Computed values

α-quartz silica (space group P3_221, No. 154), Li interstitial (Li_i), growth conditions most conducive to defect formation
functional: r²SCAN with HSE06 band edges
remark: further charges may be stable
formation energy with Fermi level at valence band top (charge +1): -4.28 eV

Cd4SeS3 (space group R3m, No. 160), N replacing Se (NSe), growth conditions most conducive to defect formation
functional: r²SCAN+rVV10 with HSE06 band edges
remark: further charges may be stable
formation energy with Fermi level at valence band top (charge +1): 3.98 eV
formation energy with Fermi level at valence band top (charge 0): 3.08 eV
formation energy with Fermi level at valence band top (charge -1): 3.62 eV

Ga3AlN4 (space group Pm, No. 6), Mg replacing Al (MgAl), growth conditions most conducive to defect formation
functional: r²SCAN with HSE06 band edges
remark: further charges may be stable
formation energy with Fermi level at valence band top (charge 0): 2.12 eV
formation energy with Fermi level at valence band top (charge -1): 2.61 eV

Ca3AsCl3 (space group Pm-3m, No. 221), As self-interstitial (As_i), growth conditions most conducive to defect formation
functional: r²SCAN+rVV10 with HSE06 band edges
formation energy with Fermi level at valence band top (charge +1): 2.56 eV
formation energy with Fermi level at valence band top (charge 0): 3.08 eV
formation energy with Fermi level at valence band top (charge -1): 3.57 eV
formation energy with Fermi level at valence band top (charge -2): 5.45 eV
formation energy with Fermi level at valence band top (charge -3): 7.60 eV

YSc3O6 (space group P2_1/m, No. 11), H interstitial (H_i), growth conditions most conducive to defect formation
functional: r²SCAN with HSE06 band edges
formation energy with Fermi level at valence band top (charge +1): -1.53 eV
formation energy with Fermi level at valence band top (charge -1): 5.42 eV

Sr2TiO(PO4)2 (space group Cc), O vacancy, site 4a at 0.0 0.21 0.0, in the growth that favours it most
functional: r²SCAN with HSE06 band edges
remark: further charges may be stable
formation energy with Fermi level at valence band top (charge +2): -6.06 eV
formation energy with Fermi level at valence band top (charge +1): -2.73 eV

AsP5 (space group Cm, No. 8), S replacing P (SP), Wyck. 2a, frac. coords. 0.26 0 0.14, most defect-favoring growth limit
functional: r²SCAN+rVV10 with HSE06 band edges
formation energy with Fermi level at valence band top (charge +1): 0.98 eV
formation energy with Fermi level at valence band top (charge 0): 1.03 eV
formation energy with Fermi level at valence band top (charge -1): 1.56 eV

baghdadite (Ca3ZrSi2O9), antisite Ca on the Zr sublattice (CaZr), growth conditions most conducive to defect formation
functional: r²SCAN with HSE06 band edges
formation energy with Fermi level at valence band top (charge -1): 4.88 eV
formation energy with Fermi level at valence band top (charge -2): 6.81 eV

4H-SiC (space group P63mc), S on C's site, site 2b at 1/3 2/3 0.44, in the growth that favours it most
functional: r²SCAN with HSE06 band edges
formation energy with Fermi level at valence band top (charge +2): -0.68 eV

Ag2CdSnSeS3 (space group Cm, No. 8), N replacing S (NS), Wyck. 2a, frac. coords. 0.86 0 0.72, most defect-favoring growth limit
functional: r²SCAN+rVV10 with HSE06 band edges
formation energy with Fermi level at valence band top (charge +1): 4.09 eV
formation energy with Fermi level at valence band top (charge 0): 3.37 eV
formation energy with Fermi level at valence band top (charge -1): 4.12 eV

LiMg2InSe4 (space group Pmn2_1, No. 31), N replacing Se (NSe), Wyck. 2a, frac. coords. 0 0.83 0.12, most defect-favoring growth limit
functional: r²SCAN+rVV10 with HSE06 band edges
formation energy with Fermi level at valence band top (charge +3): 2.79 eV
formation energy with Fermi level at valence band top (charge +2): 2.96 eV
formation energy with Fermi level at valence band top (charge 0): 2.97 eV
formation energy with Fermi level at valence band top (charge -1): 3.91 eV

Cu2Al2Se3S (space group C2, No. 5), Mg replacing Cu (MgCu), growth conditions most conducive to defect formation
functional: r²SCAN with HSE06 band edges
formation energy with Fermi level at valence band top (charge +1): -0.44 eV
formation energy with Fermi level at valence band top (charge -1): 4.21 eV